compound  symmetry  system  functional  remark  result
orthorhombic indium(III) sulfide  Cmc21, no. 36  hole-type charge carriers  r²SCAN + SOC  -  Seebeck coefficient at 300 K and a carrier concentration of 1e+18 cm⁻³ 694 μV/K; Seebeck coefficient at 300 K and a carrier concentration of 1e+19 cm⁻³ 496 μV/K; Seebeck coefficient at 300 K and a carrier concentration of 1e+20 cm⁻³ 302 μV/K; Seebeck coefficient at 300 K and a carrier concentration of 1e+21 cm⁻³ 124 μV/K
monoclinic Al2Se5  C2/m, no. 12  free carriers (electrons)  r²SCAN + SOC  -  Seebeck coefficient at 300 K and a carrier concentration of 1e+18 cm⁻³ -475 μV/K; Seebeck coefficient at 300 K and a carrier concentration of 1e+19 cm⁻³ -283 μV/K; Seebeck coefficient at 300 K and a carrier concentration of 1e+20 cm⁻³ -128 μV/K; Seebeck coefficient at 300 K and a carrier concentration of 1e+21 cm⁻³ -17 μV/K
TaB  Cmcm  electrons  r²SCAN + SOC  The undoped crystal's own electrons and holes change the coefficient by 10 μV/K or more up to 10²¹ per cm³ at 300 K, up to 10²¹ at 600 K and up to 10²¹ at 900 K, and the second set's often at heavier doping and lower temperature too. Those values hang on the overlap, and on giving electrons and holes the same relaxation time. r2SCAN can close a real gap. HSE06 gives these bands no gap  Seebeck coefficient at 300 K and a carrier concentration of 1e+18 cm⁻³ -13 μV/K; Seebeck coefficient at 300 K and a carrier concentration of 1e+19 cm⁻³ -13 μV/K; Seebeck coefficient at 300 K and a carrier concentration of 1e+20 cm⁻³ -13 μV/K; Seebeck coefficient at 300 K and a carrier concentration of 1e+21 cm⁻³ -12 μV/K
tetragonal AgMg2InSe4  I-42m, no. 121  free carriers (electrons)  r²SCAN + SOC  -  Seebeck coefficient at 300 K and a carrier concentration of 1e+18 cm⁻³ -272 μV/K; Seebeck coefficient at 300 K and a carrier concentration of 1e+19 cm⁻³ -106 μV/K; Seebeck coefficient at 300 K and a carrier concentration of 1e+20 cm⁻³ -28 μV/K